Within HSE06, interstitial H in amorphous Y2O3 (mean over sites) (remark: this method failed its lab check; a learned potential made the glass) is found to have a Hubbard correlation energy U_eff of the center with charge 0 of -2.56 eV.
A substitutional Au impurity at the Ta site (Au_Ta) in O71.43Ta28.57 glass (averaged over sites) was studied in HSE06 (remark: this method failed its lab check; a learned potential made the glass; only 3 of 6 sites gave a value), where its Hubbard correlation energy U_eff of the center with charge -2 equals 1.60 eV.
Within HSE06, a substitutional Ru impurity at the In site (Ru_In) in In40O60 glass (averaged over sites) (remark: this method failed its lab check; a learned potential made the glass) is found to have a Hubbard correlation energy U_eff of the center with charge +2 of 1.08 eV and a Hubbard correlation energy U_eff of the center with charge +1 of 1.03 eV.
Within HSE06, C on O's site in amorphous ZnSnO3 (mean over sites) (remark: this method failed its lab check; a learned potential made the glass; only 2 of 6 sites gave a value) is found to have a Hubbard correlation energy U_eff of the center with charge +1 of -0.50 eV.
A substitutional Cr impurity at the Si site (Cr_Si) in N0.5714Si0.4286 glass (averaged over sites) was studied in HSE06 (remark: this method failed its lab check in oxides; a learned potential made the glass; only 1 of 6 sites gave a value), where its Hubbard correlation energy U_eff of the center with charge +1 equals 1.06 eV.